Sr4ZrN4 (#2)
functional: r2SCAN + spin-orbit coupling
r2SCAN-calculated gap including spin-orbit effects: 1.27 eV

BaCa2LaAu4 (#166)
functional: r2SCAN
visible light transmittance of a 10 nm film: 62 %
width of the hyperbolic frequency range: 0.00 eV
mean imaginary dielectric constant ε₂ due to interband transitions at wavelengths of 800 to 2500 nm: 27

NbSe2Cl2 (#2), positive charge carriers (holes)
functional: r2SCAN + spin-orbit coupling
remark: The undoped crystal's own electrons and holes change the coefficient by 10 μV/K or more up to 10¹⁸ per cm³ at 900 K, and the second set's often at heavier doping and lower temperature too. Those values hang on the gap, and on giving electrons and holes the same relaxation time. r2SCAN usually makes a gap too narrow. HSE06 gives these bands a gap of 1.87 eV
Seebeck coefficient at 900 K and a carrier concentration of 1e+18 cm⁻³: 300 μV K⁻¹
Seebeck coefficient at 900 K and a carrier concentration of 1e+19 cm⁻³: 543 μV K⁻¹
Seebeck coefficient at 900 K and a carrier concentration of 1e+20 cm⁻³: 353 μV K⁻¹
Seebeck coefficient at 900 K and a carrier concentration of 1e+21 cm⁻³: 150 μV K⁻¹

KTlCdCl6 (P312)
functional: r2SCAN + spin-orbit coupling
VB spin splitting: 8 meV
spin-splitting coefficient α_VB: 0.05 eV Å
spin splitting of the conduction band: 0.00 meV

CoAg8 (#139)
functional: BEEF-vdW
formation energy per atom: 0.1 eV atom⁻¹

K2MgGeS4 (#5), (100) surface, 10.6 Å film
functional: HSE06
theoretical E_g (direct): 3.508 eV

Al4GeO8 (P-4m2), temperature: 300
functional: Boltzmann equation in the hybrid HSE06
average lattice thermal conductivity at 300 K from the Boltzmann transport equation (HSE06): 33.30 W/(m·K)
LTC in the most thermally resistive direction at 300 K from the phonon Boltzmann equation at the HSE06 level: 30.87 W/(m·K)
anisotropy factor κ_lat(max)/κ_lat(min) at T = 300 K from the BTE with the HSE06 hybrid functional: 1.12
mean relative phonon linewidth at 300 K (BTE, HSE06): 0.65 %
HSE06 BTE fraction of phonon thermal conductivity arising from intermode tunneling at 300 K: 1.01 %

HfCo5 (#191)
functional: r2SCAN
Im ε_inter at ħω = 0.5 eV: 102
Im ε_inter at ħω = 0.75 eV: 70
Im ε_inter at ħω = 1 eV: 48
Im ε_inter at ħω = 1.25 eV: 37
Im ε_inter at ħω = 1.5 eV: 27
Im ε_inter at ħω = 2 eV: 24

BaFe2(P2O7)F2 (#59)
functional: r2SCAN+U
principal component of the electric field gradient at the phosphorus site: 5.63 ×10²¹ V/m²
quadrupole asymmetry parameter for phosphorus: 0.16
principal component of the electric field gradient at the fluorine site: 2.70 ×10²¹ V/m²
quadrupole asymmetry parameter for fluorine: 0.96

LuCd4O(BO3)3 (Cm), on the r2SCAN structure
functional: G₀W₀@r2SCAN, plus r2SCAN's shift by spin-orbit coupling
theoretical lowest direct bandgap: 4.46 eV

NaLuS2 (R-3m), Na on Lu's site
functional: r2SCAN with HSE06 band edges
remark: further charges may be stable
charge-state transition level (−/2−) referenced to the VBM: 0.80 eV
charge-state transition level (−/2−) under the CBM: 2.48 eV

LaBiMgSiO6 (#4)
functional: r2SCAN
bulk modulus: 146 GPa